Computed values

Q: What does r2SCAN+rVV10 with HSE06 band edges give for As on Se's site in RbAgSe4 (P212121) (site 4a at 0.14 0.36 0.82, in the growth that favours it most)?
A: The formation energy in the +1 charge state with the Fermi level at the valence band maximum is 0.45 eV, the formation energy in the 0 charge state with the Fermi level at the valence band maximum is 0.90 eV and the formation energy in the -1 charge state with the Fermi level at the valence band maximum is 1.92 eV.

Task: estimate the r2SCAN with HSE06 band edges result for Al substituting for Sn in cubic BaSnO3 (in the growth that favours it most).
Answer: formation energy in the +2 charge state with the Fermi level at the valence band maximum 0.63 eV, formation energy in the 0 charge state with the Fermi level at the valence band maximum 1.77 eV and formation energy in the -1 charge state with the Fermi level at the valence band maximum 2.80 eV

Q: What does r2SCAN with HSE06 band edges give for the Li interstitial in α-SrCN2 (in the growth that favours it most)?
A: The formation energy in the +1 charge state with the Fermi level at the valence band maximum is -2.79 eV.

Q: What does r2SCAN with HSE06 band edges give for Si substituting for As in tetragonal Cu3AsS4 (I-42m, No. 121) (in the growth that favours it most) (remark: further charges may be stable)?
A: The formation energy in the -1 charge state with the Fermi level at the valence band maximum is 0.31 eV.

Task: estimate the r2SCAN+rVV10 with HSE06 band edges result for antisite Mo on the Te sublattice in 3R-MoTe2 (site 3a at 0 0 0.42, in the growth that favours it most) (remark: further charges may be stable).
Answer: formation energy in the +2 charge state with the Fermi level at the valence band maximum 3.35 eV, formation energy in the +1 charge state with the Fermi level at the valence band maximum 3.55 eV, formation energy in the 0 charge state with the Fermi level at the valence band maximum 3.92 eV and formation energy in the -1 charge state with the Fermi level at the valence band maximum 4.68 eV

Q: What does r2SCAN+rVV10 with HSE06 band edges give for a Bi monovacancy in monoclinic BiInTeS2 (P21/m, No. 11) (in the growth that favours it most) (remark: further charges may be stable)?
A: The formation energy in the +3 charge state with the Fermi level at the valence band maximum is -0.36 eV, the formation energy in the +2 charge state with the Fermi level at the valence band maximum is 0.66 eV, the formation energy in the +1 charge state with the Fermi level at the valence band maximum is 0.58 eV, the formation energy in the -1 charge state with the Fermi level at the valence band maximum is 1.95 eV and the formation energy in the -3 charge state with the Fermi level at the valence band maximum is 3.63 eV.

Q: What does r2SCAN+rVV10 with HSE06 band edges give for O substituting for Se in monoclinic CsTeSe3 (P21/c, No. 14) (site 4e at 0.12 0.6 0.47, in the growth that favours it most) (remark: further charges may be stable)?
A: The formation energy in the +2 charge state with the Fermi level at the valence band maximum is 2.10 eV, the formation energy in the +1 charge state with the Fermi level at the valence band maximum is 1.99 eV, the formation energy in the 0 charge state with the Fermi level at the valence band maximum is 1.13 eV and the formation energy in the -2 charge state with the Fermi level at the valence band maximum is 2.60 eV.

Q: What does r2SCAN+rVV10 with HSE06 band edges give for Bi on Pb's site in beta-PbO (Pbcm) (in the growth that favours it most) (remark: further charges may be stable)?
A: The formation energy in the +1 charge state with the Fermi level at the valence band maximum is -1.91 eV, the formation energy in the -1 charge state with the Fermi level at the valence band maximum is 4.08 eV, the formation energy in the -2 charge state with the Fermi level at the valence band maximum is 7.12 eV and the formation energy in the -3 charge state with the Fermi level at the valence band maximum is 10.01 eV.

Task: estimate the r2SCAN with HSE06 band edges result for P substituting for Cr in orthorhombic MgCrO4 (Cmcm, No. 63) (in equilibrium with the phases into which the crystal would decompose) (remark: further charges may be stable).
Answer: formation energy in the 0 charge state with the Fermi level at the valence band maximum 1.63 eV and formation energy in the -1 charge state with the Fermi level at the valence band maximum 3.62 eV

Q: What does r2SCAN with HSE06 band edges give for Li substituting for Be in tetragonal BeSnP2 (I-42d, No. 122) (in the growth that favours it most)?
A: The formation energy in the 0 charge state with the Fermi level at the valence band maximum is 1.61 eV and the formation energy in the -1 charge state with the Fermi level at the valence band maximum is 1.66 eV.

Task: estimate the r2SCAN with HSE06 band edges result for C on N's site in Ga3AlN4 (P-43m) (in the growth that favours it most) (remark: further charges may be stable).
Answer: formation energy in the 0 charge state with the Fermi level at the valence band maximum 2.87 eV and formation energy in the -1 charge state with the Fermi level at the valence band maximum 4.14 eV

Q: What does r2SCAN with HSE06 band edges give for Sb substituting for Sn in orthorhombic Cu2CdSnSe2S2 (Fmm2, No. 42) (in the growth that favours it most)?
A: The formation energy in the +1 charge state with the Fermi level at the valence band maximum is 0.26 eV, the formation energy in the 0 charge state with the Fermi level at the valence band maximum is 0.91 eV and the formation energy in the -1 charge state with the Fermi level at the valence band maximum is 1.92 eV.